compound	space group	theory	frequency of the strongest IR mode [1/cm]	integrated IR intensity (strongest peak) [km/mol]	ΣI_IR [km/mol]	highest polar LO phonon frequency [1/cm]
TiZnAs2O6	Cm	r²SCAN	514	1803	9411	813
GaAuSe2	P42/m	r²SCAN+rVV10 and r²SCAN	215	247	400	263
ScCoAg2F7	Imma	r²SCAN+U and HSE06	475	570	3140	594
MoZrBa2O6	I4/mmm	r²SCAN+U and HSE06	505	3706	14233	714
Na2SrMgP2O8	C2/c	r²SCAN	1030	1426	7763	1176
MoBiF6	R-3	r²SCAN+U and HSE06	389	1462	3419	567
MnSc2TeO8	Cmmm	r²SCAN+U and HSE06	509	3379	14250	871
WSe2	P63mc	r²SCAN+rVV10 and r²SCAN	248	25.4	28.7	311